Calculated properties

formula & space group & functional & result \\
\hline
Y2Ni7 & R-3m & r2SCAN & conventional cell volume (hexagonal axes) 745.7 Å³; number of atoms in the cell 54 \\
ScZr2Al & P4/mmm, #123 & r2SCAN & conventional cell volume 86.40 Å³; number of atoms in the cell 4 \\
HfNbSiGeO8 & Cm, #8 & MACE-MPA-0 (machine-learned potential) & conventional cell volume (24 atoms) 285.3 Å³; volume per atom 11.89 Å³ \\
SrAl2S4 & C2/c, #15 & r2SCAN & conventional cell volume 1425 Å³; number of formula units Z 8 \\
Al2NP & P3m1, #156 & PBEsol & conventional cell volume 59.77 Å³; number of atoms in the cell 4 \\
K3Cl2Br & I4/mmm & PET-OMAD-S (machine-learned potential) & conventional cell volume (12 atoms) 385.1 Å³ \\
Sc6WO12 & R-3 & PET-MAD-S 1.6 (machine-learned potential) & conventional cell volume (hexagonal axes, 57 atoms) 645.0 Å³ \\
Li3MgZrNb3W4O24 & Pmm2, #25 & r2SCAN & conventional cell volume (Z = 1) 410.4 Å³ \\
CdHg3I3Br5 & Pmm2 & LDA & conventional cell volume 399.2 Å³; number of atoms in the cell 12 \\
Ba2CaReO6 & I4/m & PBE & conventional cell volume 299.8 Å³; number of formula units Z 2 \\
Na3Mn2OsO6 & C2/m, #12 & r²SCAN+U & conventional cell volume (Z = 2) 272.4 Å³ \\
SrPt3P & P4/nmm, #129 & r2SCAN & conventional cell volume (10 atoms) 184.3 Å³ \\
VIr5 & P4/mmm, #123 & HSE06 & conventional cell volume 82.85 Å³; number of formula units Z 1 \\
BaNbSbO6 & Cm, #8 & PBEsol & conventional cell volume 284.0 Å³; number of atoms in the cell 18 \\
NiCoMn2O6 & R3 & r²SCAN+U & conventional cell volume (hexagonal axes) 287.4 Å³; number of atoms in the cell 30 \\
Pt2Ni3In4 & P3m1, #156 & MACE-MPA-0 (machine-learned potential) & conventional cell volume (Z = 1) 164.3 Å³ \\
ordered Ge0.25Si0.75O2 & P2/m, #10 & rigid-ion Morse (force field) & conventional cell volume 103.3 Å³; number of atoms in the cell 12 \\
ScNb8 & I4/mmm, #139 & PBEsol & conventional cell volume (18 atoms) 323.9 Å³ \\
InGaN2 & R-3m, #166 & rev-vdW-DF2 & conventional cell volume (hexagonal axes) 274.4 Å³; number of formula units Z 6 \\
Ca7NbSi2N9 & P21/m, #11 & r2SCAN & conventional cell volume 533.5 Å³; number of atoms in the cell 38; volume per atom 14.04 Å³ \\
Ru2RhNiAl4 & Pmm2 & HISS & conventional cell volume 101.3 Å³; number of formula units Z 1 \\
MgTe & Fm-3m, #225 & r2SCAN & conventional cell volume (8 atoms) 210.6 Å³ \\
YSc2Pd3 & P4/mmm, #123 & r²SCAN+rVV10 & conventional cell volume (Z = 1) 112.8 Å³ \\
MoP2 & P6/mmm, #191 & SevenNet-0 (machine-learned potential) & conventional cell volume (Z = 1) 39.88 Å³ \\